DFT results

monoclinic FeTi6S12 (space group C2/m) was studied in DFT-r2SCAN, where its NN Ti–S separation equals 2.40 Å and its NN Fe–S separation equals 2.46 Å.
Within DFT-HSE06, an O vacancy (V_O) in tetragonal Sc2TeO6 (space group P42/mnm) (Wyckoff position 4f (0.29, 0.29, 0)) (remark: further charges may be stable) is found to have a (+2/0) charge transition level above the VBM of 1.87 eV and a (+2/0) charge transition level below the CBM of 2.47 eV.
Within r²SCAN+U, rhombohedral Hg2CrPaO6 (space group R-3) is found to have a Pa 5f orbital occupancy per atom of 1.5, a Pa 5f-band center vs. VBM (occupied states) of -2.58 eV, an O 2p orbital occupancy per atom of 4.9 and an O 2p-band center vs. VBM (occupied states) of -2.97 eV.
Within rVV10, rhombohedral Mg2AsPS6 (space group R3) (remark: without LO-TO splitting) is found to have an ω_max(Γ) of 529 cm^-1.
YRu2Ga2 (space group I4/mmm) was studied in DFT-r2SCAN, where its real dielectric function ε_1(633 nm) equals -1.7 and its optical dielectric constant (imaginary part, 633 nm) equals 28.
Ca2YHfSb4 (space group P2/m) was studied in r²SCAN+rVV10, where its CIE L* equals 67, its color coordinate a* equals 4, its yellowness (b*) equals 13 and its CIE 1976 a,b chroma equals 13.
Within r²SCAN+U, PbNi2V2O8 (space group I41cd) is found to have a site magnetic moment (max.) of 1.68 μB, a magnetization of 0.00 T and an energy of the lowest non-ferromagnetic order relative to the ferromagnetic state of -14 meV per magnetic atom.
Within DFT-r2SCAN, rhombohedral KHf4CN4 (space group R-3m) is found to have a CIE L* of 58, a color coordinate a* of 2, a yellowness (b*) of 8 and a CIE 1976 a,b chroma of 9.
Within Boltzmann equation in r²SCAN, monoclinic ordered Ga0.25Al0.75N (space group Pm) is found to have a relative coherence contribution to the lattice thermal conductivity at 300 K (BTE, r2SCAN) of 0.00 %, a lattice thermal conductivity anisotropy ratio κ_max/κ_min at 300 K (BTE, r2SCAN) of 1.42, a smallest principal value of the lattice thermal conductivity tensor at 300 K from the Boltzmann transport equation with r²SCAN of 123.00 W/m-K, a mode-averaged phonon linewidth normalized by frequency at 300 K with the r2SCAN meta-GGA of 0.2 % and a Tr(κ_L)/3 at 300 K from DFT (r2SCAN) and the Boltzmann transport equation of 142.87 W/m-K.
Within MACE-MPA-0 (machine-learned potential), tetragonal Hf3TiCN2 (space group I4mm) is found to have a lowest ω_opt(Γ) (< 0 if imaginary) of 124.4 cm^-1.
orthorhombic ordered LaAs0.25P0.75 (space group Cmmm) was studied in DFT-HSE06, where its calculated E_g (direct) equals 0.07 eV and its calculated E_g (with SOC) equals 0.00 eV.
Within DFT-HSE06, orthorhombic CuNi3O6 (space group Cmmm) is found to have a maximum absolute site-projected moment within Ni spheres of 0.82 μB and a maximum absolute site-projected moment within Cu spheres of 0.14 μB.
Within DFT-HSE06, monoclinic CsPmSiO4 (space group P21/m) (remark: 4f levels left out) is found to have a calculated E_g (direct) of 6.25 eV.
tetragonal CuMg3O4 (space group I4/mmm) was studied in DFT-r2SCAN (remark: the magnetic order is undecided), where its net spin moment equals 0.12 μB/atom.
Within r²SCAN with spin–orbit coupling, tetragonal Cs4AgAuBr2 (space group I4/mmm) is found to have a valence-band spin-splitting energy of 0.00 meV, a valence-band spin-splitting coefficient α of 0.00 eV Å, a conduction band spin-splitting energy of 0.00 meV and a conduction band spin splitting parameter α_c of 0.00 eV Å.
Within DFT-r2SCAN, tetragonal ScPt2In (space group P4/mmm) is found to have a 3d-projected local density of states at the Fermi level per eV per scandium atom of 0.49, a 5d-projected local density of states at the Fermi level per eV per platinum atom of 0.24, a 5s-projected local density of states at the Fermi level per eV per indium atom of 0.094 and a 5p-projected local density of states at the Fermi level per eV per indium atom of 0.35.
(Ti,Ce)O_x-inserted amorphous SiO2/HfO2 (inserted cations: 75% Ti, 25% Ce) was studied in DFT-r2SCAN (remark: a learned potential made the glass), where its threshold voltage shift equals -0.278 V, its added thickness equals 2.57 Å and its energy per cation relative to the crystalline oxide equals 0.247 eV.
Within r²SCAN with HSE06 band edges, Ce on the Zr site (Ce_Zr) in scheelite-type ZrSiO4 is found to have an emission linewidth at 300 K for hole capture by the -1 charge state of 0.63 eV.
monoclinic NaFe(SO4)F·2H2O (space group P21/m) was studied in r²SCAN+U, where its volume scaling exponent of the magnetic moment equals 0.01 and its bulk modulus equals 42.4 GPa.
orthorhombic FeAl2TeO8 (space group Cmmm) (at a temperature of 300 K) was studied in r²SCAN+U, where its Λ_median of heat-carrying phonons equals 84 nm, its median heat-carrier speed equals 4.6 km s⁻¹ and its median lifetime of heat-carrying phonons equals 15 ps.
cubic Na3SbTe4 (space group I-43m) was studied in SevenNet-l3i5+D3(BJ) (machine-learned potential), where its polycrystalline P-wave velocity equals 1.797 km s⁻¹, its transverse sound velocity v_t of the polycrystalline aggregate equals 0.501 km s⁻¹ and its Debye temperature from elastic constants equals 55.10 K.
the (110) tetragonal TiNb2CN2 surface (space group I4/mmm) (6.5-Å-thick slab) was studied in DFT-PBEsol, where its surface energy σ equals 1.67 J m-2.
Within WC, tetragonal Sc5IrIn4 (space group P4/mmm) (biaxially strained by -1% in the (001) plane) is found to have a density of states N(E) averaged over approximately E_F ± 0.2 eV of 0.898 states/eV per atom.
AgGaS2 (space group Pna21) was studied in DFT-r2SCAN, where its vibrational free energy F_vib at T = 50 K equals 35 meV per atom, its vibrational free energy F_vib at T = 100 K equals 30 meV per atom, its vibrational free energy F_vib at T = 200 K equals 9 meV per atom, its vibrational free energy F_vib at T = 298 K equals -21 meV per atom, its vibrational free energy F_vib at T = 600 K equals -157 meV per atom and its vibrational free energy F_vib at T = 1000 K equals -395 meV per atom.